DFT results

CaCu2O3 (C2/c); r²SCAN+U; magnetic moment 0.00 μB/formula unit
MoO3·H2O (Cc); r²SCAN+D4; magnetic moment 0.00 μB/formula unit
K2MgNi3O8 (C2/m); r²SCAN+rVV10; magnetic moment 0.00 μB/formula unit
SrZrN2 (P4/mmm); r2SCAN meta-GGA (remark: the magnetic order is undecided); magnetic moment 0.7 μB/formula unit
Co3Ru2 (P4/mmm); DFT (PBEsol) (remark: another spin order may be lower); magnetic moment 2.43 μB/formula unit
NiPt2 (P63/mmc); r2SCAN meta-GGA; magnetic moment 0.00 μB/formula unit
Br3F (Cm); r²SCAN+rVV10; magnetic moment 0.00 μB/formula unit
CrPt5 (P4/mmm); WC (remark: another spin order may be lower); magnetic moment 0.55 μB/formula unit
Yb2FeP2 (Ibam); r2SCAN meta-GGA; magnetic moment 0.00 μB/formula unit
La2Zr4Ti2N9 (C2/m); r2SCAN meta-GGA; magnetic moment 0.00 μB/formula unit
CaMn2Cu3P3 (Amm2); r2SCAN meta-GGA; magnetic moment 0.00 μB/formula unit
Lu2Au3Hg (P4mm); r2SCAN meta-GGA; magnetic moment 0.00 μB/formula unit
HfCoSn (P-62m); r2SCAN meta-GGA; magnetic moment 0.00 μB/formula unit
Zr3ScFeCo3 (C2/c); r2SCAN meta-GGA (remark: another spin order may be lower); magnetic moment 2.53 μB/formula unit
Li5CuAs2 (Pmmn); r²SCAN+rVV10; magnetic moment 0.00 μB/formula unit
CrFe2Pd2 (Fmmm); WC (remark: doubtful; another spin order may be lower); magnetic moment 3.53 μB/formula unit
AlAsO4·H2O (P-1); r2SCAN meta-GGA; magnetic moment 0.00 μB/formula unit
RbVO2F2 (Pnma); r2SCAN meta-GGA; magnetic moment 0.00 μB/formula unit
NaMnO(PO4) (C2/c); r2SCAN meta-GGA; magnetic moment 0.00 μB/formula unit
KPdO2(NO3) (P3); r²SCAN+rVV10; magnetic moment 0.00 μB/formula unit
YbRh3B2 (P6/mmm); r2SCAN meta-GGA; magnetic moment 0.00 μB/formula unit
LaSbS3 (Pnma); r²SCAN+rVV10; magnetic moment 0.00 μB/formula unit
Cd4Se3S (I-42m); r2SCAN meta-GGA; magnetic moment 0.00 μB/formula unit
SrCaCu2O4 (P4/mmm); r²SCAN+U; magnetic moment 0.00 μB/formula unit